{"formula": "SrAgP (strontium silver phosphide)", "sg": "P6₃/mmc", "xc": "r²SCAN", "computed E_gap [eV]": 0.58}
{"formula": "Cs₃B₆H₁₂Se₄Br", "sg": "P6₃mc", "xc": "r²SCAN", "remark": "signs depend on the cell's orientation", "linear electrooptic coefficient r33 (electronic only) [pm/V]": -0.50, "linear electrooptic coefficient r13 (electronic only) [pm/V]": 0.03, "linear electrooptic coefficient r51 (electronic only) [pm/V]": 0.03}
{"formula": "CuCoBr₄ (copper cobalt bromide)", "sg": "I4̄", "xc": "r2SCAN+U+rVV10", "local magnetic moment on Cu [μB]": -0.49, "local magnetic moment on Co [μB]": 2.58, "local magnetic moment on Br [μB]": -0.04}
{"formula": "WMoS₄ (tungsten molybdenum sulfide)", "sg": "P6̄m2", "case": "W on the Mo site, in the growth that favours it most", "xc": "r2SCAN+rVV10 with HSE06 band edges", "defect formation energy of the 0 charge state for E_F at the valence band edge [eV]": 0.03}
{"formula": "BaAg₂Br₈ (barium silver bromide)", "sg": "I422", "case": "+2% uniaxial strain along [110]", "xc": "PBEsol", "frequency of the lowest Γ-point optical mode (negative values denote imaginary frequencies) [cm-1]": 34.39}
{"formula": "Pt6Cu5", "sg": "P-1", "xc": "r²SCAN", "average atomic basin volume of platinum from Bader analysis [Å³]": 16.4, "average atomic basin volume of copper from Bader analysis [Å³]": 10.5}
{"formula": "Mg5Al2", "sg": "Ibam", "xc": "r²SCAN", "E_form [eV per atom]": 0.02}
{"formula": "Mn₂LaSiN", "sg": "Cmcm", "xc": "HSE06", "energy at which optical absorption first reaches 10 per micrometre [eV]": 1.294, "reflectance R at λ = 589 nm [%]": 52.69, "RI at 589 nm": 4.028, "k (589 nm)": 2.962, "RI at 193 nm": 1.917, "k (193 nm)": 1.928}